We ran r2SCAN with HSE06 band edges on a native sulfur interstitial (S_i) in ZnP2S6 in C2/c, monoclinic (under the most favorable growth conditions for the defect) (remark: further charges may be stable) and found that its E_f(q = 0, E_F = E_VBM) is 0.99 eV, its E_f(q = -1, E_F = E_VBM) is 3.25 eV and its E_f(q = -2, E_F = E_VBM) is 6.17 eV.
We ran r2SCAN with HSE06 band edges on hydrogen in an interstitial position (H_i) in beta-ZnP2 in P21/c, monoclinic (under the most favorable growth conditions for the defect) and found that its E_f(q = +1, E_F = E_VBM) is 1.03 eV, its E_f(q = 0, E_F = E_VBM) is 2.29 eV and its E_f(q = -1, E_F = E_VBM) is 2.79 eV.
We ran r2SCAN with HSE06 band edges on S vacancy in chalcopyrite AgGaS2 in I-42d (in the growth that favours it most) and found that its E_f(q = +2, E_F = E_VBM) is 0.29 eV, its E_f(q = 0, E_F = E_VBM) is 1.56 eV, its E_f(q = -1, E_F = E_VBM) is 3.35 eV and its E_f(q = -2, E_F = E_VBM) is 5.59 eV.
We ran r2SCAN with HSE06 band edges on an oxygen-site vacancy (V_O) in HfAs8O18 in C2/c, monoclinic (Wyckoff position 8f (0.05, 0.46, 0.15), at the chemical potential limit most favorable to the defect) (remark: further charges may be stable; From another starting structure this defect rearranged the whole cell, so a lower form exists, its energies are upper limits, and its levels may be wrong) and found that its E_f(q = +2, E_F = E_VBM) is -1.65 eV, its E_f(q = +1, E_F = E_VBM) is -0.24 eV and its E_f(q = 0, E_F = E_VBM) is 0.77 eV.
We ran r2SCAN with HSE06 band edges on lithium incorporated on the beryllium sublattice (Li_Be) in BeCdS2 in I-42d, tetragonal (under the most favorable growth conditions for the defect) and found that its E_f(q = +1, E_F = E_VBM) is 1.12 eV, its E_f(q = 0, E_F = E_VBM) is 1.28 eV and its E_f(q = -1, E_F = E_VBM) is 1.87 eV.